monoclinic Zr10RbO4N8 (space group P2/m) by r²SCAN → ρ 6.20 g/cm3, energy above the lowest-energy combination of other phases 36 meV/atom, cohesion energy 6.97 eV/atom, N(EF) 0.14 per eV per atom
tetragonal intermetallic Au4Cd9 (space group I4/mmm) by r²SCAN → ρ 10.56 g/cm3, energy above the lowest-energy combination of other phases -1 meV/atom, cohesion energy 1.98 eV/atom, N(EF) 0.35 per eV per atom